[DFT (r2SCAN)] InAg6O8Cl (No. 225): energy above hull = 2 meV/atom, cohesive energy = 3.20 eV/atom, states at Fermi level = 0.50 per eV per atom, unenhanced Sommerfeld coefficient = 18.9 mJ/(mol K²), density = 6.50 g/cm³
[DFT (r2SCAN)] AlCu2La2 (No. 15): energy above hull = 17 meV/atom, cohesive energy = 4.13 eV/atom, states at Fermi level = 0.67 per eV per atom, unenhanced Sommerfeld coefficient = 7.90 mJ/(mol K²), density = 6.36 g/cm³
[DFT (r2SCAN)] SnNi4La (No. 65): energy above hull = 31 meV/atom, cohesive energy = 4.63 eV/atom, states at Fermi level = 0.83 per eV per atom, unenhanced Sommerfeld coefficient = 11.70 mJ/(mol K²), density = 8.60 g/cm³, formation energy with spin-orbit coupling = -0.328 eV/atom
[r2SCAN+rVV10] CoMn5Se12 (C2/m): energy above hull = 19 meV/atom, cohesive energy = 3.65 eV/atom, states at Fermi level = 0.28 per eV per atom, unenhanced Sommerfeld coefficient = 11.7 mJ/(mol K²), density = 5.73 g/cm³
[DFT (r2SCAN)] Cu3CaRb2F12 (No. 12): energy above hull = 9 meV/atom, cohesive energy = 3.92 eV/atom, states at Fermi level = 0.22 per eV per atom, unenhanced Sommerfeld coefficient = 9.5 mJ/(mol K²), density = 3.88 g/cm³
[DFT (r2SCAN)] KTl4Np3O12 (Im-3m): energy above hull = 37 meV/atom, cohesive energy = 5.09 eV/atom, states at Fermi level = 0.73 per eV per atom, unenhanced Sommerfeld coefficient = 34.6 mJ/(mol K²), density = 8.73 g/cm³, formation energy with spin-orbit coupling = -2.267 eV/atom
[DFT (r2SCAN)] Au2AgRhSr8 (No. 10): energy above hull = 24 meV/atom, cohesive energy = 2.84 eV/atom, states at Fermi level = 0.59 per eV per atom, unenhanced Sommerfeld coefficient = 16.8 mJ/(mol K²), density = 4.43 g/cm³, formation energy with spin-orbit coupling = -0.381 eV/atom
[DFT (r2SCAN)] Pt3CaSi (No. 107): energy above hull = 0.0 meV/atom, cohesive energy = 5.77 eV/atom, states at Fermi level = 0.21 per eV per atom, unenhanced Sommerfeld coefficient = 2.50 mJ/(mol K²), density = 12.21 g/cm³, formation energy with spin-orbit coupling = -0.979 eV/atom
[r2SCAN+rVV10] PtTa2S6 (No. 12): energy above hull = 0.0 meV/atom, cohesive energy = 5.58 eV/atom, states at Fermi level = 0.11 per eV per atom, unenhanced Sommerfeld coefficient = 2.43 mJ/(mol K²), density = 7.10 g/cm³, formation energy with spin-orbit coupling = -0.985 eV/atom
[DFT (r2SCAN)] Rh2FeTi3 (No. 65): energy above hull = 17 meV/atom, cohesive energy = 5.56 eV/atom, states at Fermi level = 0.73 per eV per atom, unenhanced Sommerfeld coefficient = 10.26 mJ/(mol K²), density = 7.84 g/cm³
[DFT (r2SCAN)] Rh8LaSr3 (No. 160): energy above hull = 2 meV/atom, cohesive energy = 4.80 eV/atom, states at Fermi level = 0.99 per eV per atom, unenhanced Sommerfeld coefficient = 28.0 mJ/(mol K²), density = 8.97 g/cm³
[r2SCAN+rVV10] Pu3K3SbSe8 (No. 166): energy above hull = 18 meV/atom, cohesive energy = 4.06 eV/atom, states at Fermi level = 0.68 per eV per atom, unenhanced Sommerfeld coefficient = 24.0 mJ/(mol K²), density = 5.70 g/cm³, formation energy with spin-orbit coupling = -1.503 eV/atom
[DFT (r2SCAN)] Ag4ZnGa7 (P-3m1): energy above hull = 65 meV/atom, cohesive energy = 2.69 eV/atom, states at Fermi level = 0.29 per eV per atom, unenhanced Sommerfeld coefficient = 8.3 mJ/(mol K²), density = 8.04 g/cm³
[DFT (r2SCAN)] CaZrRh2 (P4/mmm): energy above hull = 0.0 meV/atom, cohesive energy = 5.39 eV/atom, states at Fermi level = 0.38 per eV per atom, unenhanced Sommerfeld coefficient = 3.56 mJ/(mol K²), density = 7.42 g/cm³
[DFT (r2SCAN)] Ni2YLaSi4 (No. 38): energy above hull = 8 meV/atom, cohesive energy = 5.35 eV/atom, states at Fermi level = 0.36 per eV per atom, unenhanced Sommerfeld coefficient = 6.80 mJ/(mol K²), density = 5.56 g/cm³
[DFT (r2SCAN)] CeIr2B2C (I4/mmm): energy above hull = 4 meV/atom, cohesive energy = 7.05 eV/atom, states at Fermi level = 0.31 per eV per atom, unenhanced Sommerfeld coefficient = 4.38 mJ/(mol K²), density = 12.15 g/cm³, formation energy with spin-orbit coupling = -0.678 eV/atom
[DFT (r2SCAN)] Sn3RhSr (No. 107): energy above hull = 8 meV/atom, cohesive energy = 3.99 eV/atom, states at Fermi level = 0.35 per eV per atom, unenhanced Sommerfeld coefficient = 4.15 mJ/(mol K²), density = 7.07 g/cm³, formation energy with spin-orbit coupling = -0.589 eV/atom
[DFT (r2SCAN)] AlCrMo (No. 107): energy above hull = 135 meV/atom, cohesive energy = 4.32 eV/atom, states at Fermi level = 0.24 per eV per atom, unenhanced Sommerfeld coefficient = 1.74 mJ/(mol K²), density = 6.78 g/cm³
[DFT (r2SCAN)] CaLa7Y4 (P-1): energy above hull = 22 meV/atom, cohesive energy = 3.82 eV/atom, states at Fermi level = 1.05 per eV per atom, unenhanced Sommerfeld coefficient = 29.9 mJ/(mol K²), density = 5.08 g/cm³
[DFT (r2SCAN)] Ca5O14P3 (No. 176): energy above hull = 4 meV/atom, cohesive energy = 5.69 eV/atom, states at Fermi level = 0.05 per eV per atom, unenhanced Sommerfeld coefficient = 2.6 mJ/(mol K²), density = 3.24 g/cm³
[DFT (r2SCAN)] Ga3Pt4MnY2 (No. 115): energy above hull = 42 meV/atom, cohesive energy = 5.27 eV/atom, states at Fermi level = 0.49 per eV per atom, unenhanced Sommerfeld coefficient = 11.6 mJ/(mol K²), density = 11.09 g/cm³, formation energy with spin-orbit coupling = -0.989 eV/atom
[DFT (r2SCAN)] SnGa2Ti3 (No. 65): energy above hull = 80 meV/atom, cohesive energy = 4.26 eV/atom, states at Fermi level = 0.50 per eV per atom, unenhanced Sommerfeld coefficient = 7.14 mJ/(mol K²), density = 6.65 g/cm³, formation energy with spin-orbit coupling = -0.424 eV/atom
[r2SCAN+rVV10] Fr6I2Br3 (No. 12): energy above hull = 74 meV/atom, states at Fermi level = 0.13 per eV per atom, unenhanced Sommerfeld coefficient = 3.4 mJ/(mol K²), density = 4.69 g/cm³, formation energy with spin-orbit coupling = -1.644 eV/atom
[DFT (r2SCAN)] Y2MnIr3Si4 (P-4m2): energy above hull = 60 meV/atom, cohesive energy = 6.16 eV/atom, states at Fermi level = 0.51 per eV per atom, unenhanced Sommerfeld coefficient = 12.0 mJ/(mol K²), density = 9.18 g/cm³, formation energy with spin-orbit coupling = -1.003 eV/atom